First-principles data

formula; space group; system; theory; remark; result
Bi2ZnO4; C2/m; -; r2SCAN; -; "Vzz(Bi) -61.4 ×10²¹ V/m²; asymmetry parameter η of the Bi EFG tensor 0.36; magnitude of the Bi quadrupole coupling constant 626 MHz; frequency of the uppermost Bi NQR line 103 MHz; Vzz(Zn) -9.36 ×10²¹ V/m²; asymmetry parameter η of the Zn EFG tensor 0.49"
CuFe₂Ti₃; P4/mmm, tetragonal; -; r2SCAN; -; "μ_0M_s 0.024 T; Fermi-level spin polarization -14 %"
GeSeTe; C2/m; -; rev-vdW-DF2; -; B0 21 GPa
As₂Cs₂PbS₆; P3̄m1, trigonal; -; r2SCAN+rVV10; -; "number of 5p electrons per cesium atom in filled states 6.0; occupied Cs 5p band center relative to the Fermi level -7.67 eV; number of 6s electrons per lead atom in filled states 1.5; occupied Pb 6s band center relative to the Fermi level -8.32 eV; number of 6p electrons per lead atom in filled states 1.8; number of 4s electrons per arsenic atom in filled states 1.7"
Cu₇Ge₈MgO₂₄; P2/m, monoclinic; temperature: 300; r2SCAN; without scattering by spins; "maximum directional lattice thermal conductivity at 300 K from the Boltzmann transport equation with r2SCAN 5.08 W/mK; lattice contribution to the thermal conductivity at 300 K (directional average, single isotope per element, r2SCAN + BTE) 2.60 W/mK; lattice thermal conductivity κa at 300 K from r2SCAN BTE calculations 1.59 W/mK; b-axis lattice thermal conductivity at 300 K from the Boltzmann transport equation with r2SCAN 5.08 W/mK; c-axis lattice thermal conductivity at 300 K from the Boltzmann transport equation with r2SCAN 1.04 W/mK"
Ce₈S₁₇V; C2/m, monoclinic; -; r2SCAN; -; site-resolved magnetic moment (V) 1.52 μB
CaGe₄O₁₂Y₂; Cmme, orthorhombic; -; r2SCAN; -; "wavenumber of the most intense infrared band 777 cm-1; integrated molar absorption coefficient of the strongest IR band 2357 km/mol; total intensity of the IR-active modes 13164 km/mol; highest polar longitudinal optical phonon frequency 890 cm-1"
CuCrSnS4; Imma; -; r2SCAN; without LO-TO splitting; highest phonon wavenumber at q = 0 (without LO–TO splitting) 370 cm-1
Bi2Sb2S3Te3; P2/m; sheet, 2 layers; r2SCAN+D4; -; cleaving energy 0.23 J m⁻²
Ag₄GeP₁₀; R3m, rhombohedral; -; r2SCAN; -; electronic density of states at the Fermi level N(EF) 0.060 per eV per atom
Lu2CoAl3; P63/mmc; -; r2SCAN+SOC; -; "orbital contribution to the Lu magnetic moment with spins oriented along the a axis 0.000 μB; orbital contribution to the Co magnetic moment with spins oriented along the a axis 0.064 μB; Co orbital moment for magnetization along [120] 0.064 μB"
FeNd₃O₆; Cmc2₁, orthorhombic; -; r2SCAN+U and HSE06; -; low-frequency dielectric constant 14.4
Cu₆GaSi; P6̄m2, hexagonal; -; r2SCAN; -; "CIELAB lightness L* 74; CIELAB chroma C* 10"
Cs₂MnSnTe₄; Fddd, orthorhombic; -; r2SCAN+rVV10; -; "C11 30.6 GPa; C12 10.4 GPa; C13 8.1 GPa; C22 16.1 GPa; C23 8.9 GPa; C33 25.5 GPa"
La2Ni2Sn; P4/mbm; -; r2SCAN; -; "rigidity modulus 25.2 GPa; Young's modulus 67.6 GPa; Poisson's coefficient ν 0.34; D_calc 7.60 g cm⁻³; incompressibility K 70.3 GPa; AU 1.3"
As₄BaNi₂Sr; Amm2, orthorhombic; -; r2SCAN; -; "Bader volume averaged over Ba sites 24.2 Å3; Bader volume averaged over Sr sites 18.4 Å3; Bader volume averaged over Ni sites 13.9 Å3; Bader volume averaged over As sites 24.1 Å3"
LiO₄RhTi; Imma, orthorhombic; -; r2SCAN; "has imaginary modes; without LO-TO splitting"; highest phonon wavenumber at q = 0 (without LO–TO splitting) 613 cm-1
FeGeZr₂; P2₁/m, monoclinic; -; r2SCAN; -; "rigidity modulus 56.1 GPa; Young's modulus 146 GPa; Poisson's coefficient ν 0.31; D_calc 7.08 g cm⁻³; incompressibility K 125 GPa; AU 3.1"
Mo₂SeTe₃; Pm, monoclinic; -1.5% uniaxial strain along [100]; vdW-DF2; -; "N(E) within ~0.2 eV of EF 0.249 states/eV per atom; E_strain 1.954 meV atom⁻¹; uniaxial normal stress (compression negative) -1.499 GPa"
BaMg2Bi2; P-3m1; interstitial Ba, in the growth that favours it most; r2SCAN+rVV10 with HSE06 band edges; further charges may be stable; formation energy ΔEf with the Fermi level at the center of the bandgap 1.64 eV
SrCu3O4; Cmmm; (111) surface, ending in O over Cu, O and SrCu, from the bulk band edges; HSE06; -; surface IP 5.46 eV
CdSe₂Sn₂Te; P3m1, trigonal; -; PBEsol; -; average volume per atom 26.5 Å³/atom
Fe₂IrV; P4/mmm, tetragonal; -; r2SCAN; -; "ε2 at 3 eV excluding the intraband (Drude) term 25; ε2 at 5 eV excluding the intraband (Drude) term 7.7"
BaPt4As6; C2/c; -; r2SCAN; -; C46 -1.6 GPa